Computed values

crystal; space group; functional; remark; magnetic moment [μB/formula unit]
FeNa₃K₃Cl₈; C2/m; r2SCAN+U+rVV10; -; 4.00
Ba₂Hf₂O₂F₁₀; C2/m; r2SCAN+rVV10; -; 0.00
Mg₂Sc₄Y; Cmmm; r2SCAN; -; 0.00
Mg2ZnN2; I4/mmm; HSE06; -; 0.00
phenakite-type lithium molybdate; -; r2SCAN; -; 0.00
Sn₂Cd₂LiCs₃; C2/m; r2SCAN; -; 0.00
MoScBaKO₆; F4̄3m; r2SCAN; -; 0.00
AgMn₂Sc₃; P4/mmm; rev-vdW-DF2; another spin order may be lower; 2.97
FeAsS₄; C2/m; MS-PBEl; not the ground state; 1.00
V₂Ta₂PbO₁₁; Cm; r2SCAN; -; 0.00
CaGeCl4; C2; vdW-DF-cx; -; 0.00
Co₅CrWTi; Amm2; PBEsol; another spin order may be lower; 1.43
Cd₂AsSe₄F; P1; r2SCAN+rVV10; -; 0.00
V₂Ta Laves phase; Fd3̄m; OFR2; -; 0.00
Hf3Ta2N4; P63/mmc; r2SCAN; -; 0.00
HfSiS; P4/nmm; PBE; -; 0.00